Calculated properties

orthorhombic SrZrO3 (Pnma, no. 62) by DFT-r2SCAN -> electron Fröhlich coupling constant α 2.54, Fröhlich polaron binding energy for electrons 194.3 meV, electronic dielectric constant used for the polaron calculation 4.25, zero-frequency permittivity ε(0) used in polaron modelling 35.7, mean longitudinal optical phonon energy ħω_LO 74 meV